Q: What does MS1 give for intermetallic TaW (P4/nmm)?
A: The volume of the unit cell (Z = 2) is 66.05 Å³ and the volume per atom is 16.51 Å³.

Q: What does DFT (PBEsol) give for rhombohedral perovskite BiAlO3?
A: The volume of the unit cell (hexagonal axes) is 332.6 Å³ and the number of atoms in the cell is 30.

Task: estimate the PET-OMat-S (machine-learned potential) result for Mg4LaCePtCu (Amm2).
Answer: volume of the unit cell (16 atoms) 367.3 Å³

Task: estimate the DFT (r2SCAN) result for the rubidium magnesium antimonide RbMgSb (P4/nmm).
Answer: volume of the unit cell (6 atoms) 204.9 Å³

Task: estimate the PET-OMat-S (machine-learned potential) result for the magnesium platinum zinc germanide Mg4PtZnGe2 (P-6m2).
Answer: volume of the unit cell 149.8 Å³, number of formula units Z 1 and volume per atom 18.73 Å³

Task: estimate the DFT (r2SCAN) result for Tl2BaTiF8 (P2/m).
Answer: volume of the unit cell 221.5 Å³ and number of formula units Z 1

Task: estimate the DFT (r2SCAN) result for intermetallic Sc2MgSn2 (P4/mbm).
Answer: volume of the unit cell 233.0 Å³, number of atoms in the cell 10 and volume per atom 23.30 Å³

Q: What does DFT (r2SCAN) give for intermetallic LaPd (Pm-3m)?
A: The volume of the unit cell is 49.38 Å³, the number of atoms in the cell is 2 and the volume per atom is 24.69 Å³.

Q: What does optB86b-vdW give for rhombohedral diantimony triselenide?
A: The volume of the unit cell (hexagonal axes) is 406.4 Å³, the number of formula units Z is 3 and the volume per atom is 27.09 Å³.

Task: estimate the r2SCAN+U+rVV10 result for the nickel molybdenum oxide NiMo2O7 (C2/c).
Answer: volume of the unit cell (Z = 4) 447.6 Å³

Task: estimate the DFT (PBEsol) result for intermetallic NbNi2 (Fmmm) (remark: doubtful: it relaxed to a cell whose proportions differ from the given one's by over 8%).
Answer: volume of the unit cell 153.7 Å³ and number of formula units Z 4

Q: What does DFT (r2SCAN) give for MgNi2AsP (Fmm2)?
A: The volume of the unit cell (20 atoms) is 284.2 Å³ and the volume per atom is 14.21 Å³.

Task: estimate the DFT (r2SCAN) result for intermetallic Ba6Pd2AgAu (R3).
Answer: volume of the unit cell (hexagonal axes, 30 atoms) 1284 Å³

Q: What does HISS give for Mg2Sc2N2SO (I4/mmm)?
A: The volume of the unit cell is 195.1 Å³, the number of atoms in the cell is 16 and the volume per atom is 12.19 Å³.

Task: estimate the CHGNet 0.3.0 (machine-learned potential) result for the strontium scandium oxide Sr2Sc2O5 (P4/mmm).
Answer: volume of the unit cell (9 atoms) 133.5 Å³ and volume per atom 14.83 Å³

Task: estimate the SevenNet-0 (machine-learned potential) result for the calcium aluminum germanide Ca2Al3Ge (P-6m2) (remark: doubtful: it relaxed to a cell whose proportions differ from the given one's by over 8%).
Answer: volume of the unit cell 142.1 Å³ and number of atoms in the cell 6

Q: What does DFT (PBEsol) give for CoPt4Fe3 (I4/mmm) (remark: not the ground state; doubtful)?
A: The volume of the unit cell (16 atoms) is 212.7 Å³.

Q: What does DFT (r2SCAN) give for the zirconium platinum nitride Zr4PtN2 (Cmcm)?
A: The volume of the unit cell (Z = 4) is 441.0 Å³.

Q: What does SevenNet-0 (machine-learned potential) give for In3Al3As2Sb4 (Cm)?
A: The volume of the unit cell (24 atoms) is 733.9 Å³ and the volume per atom is 30.58 Å³.

Q: What does r2SCAN-L give for intermetallic NbV5In2 (I4/mmm)?
A: The volume of the unit cell (16 atoms) is 255.4 Å³ and the volume per atom is 15.96 Å³.

Task: estimate the rMS-RPBEl result for TiMoZn4 (F-43m).
Answer: volume of the unit cell (24 atoms) 338.3 Å³

Q: What does DFT (PBEsol) give for La6AsP2Sb3 (C2/m)?
A: The volume of the unit cell is 726.2 Å³, the number of formula units Z is 2 and the volume per atom is 30.26 Å³.

Q: What does r2SCAN+rVV10 give for PtSe2 (platinum(IV) selenide) (P2_1/c)?
A: The volume of the unit cell is 134.9 Å³ and the number of atoms in the cell is 6.

Task: estimate the PBEsol+D3 result for GaB2P2Sb (P3m1).
Answer: volume of the unit cell 98.17 Å³ and number of formula units Z 1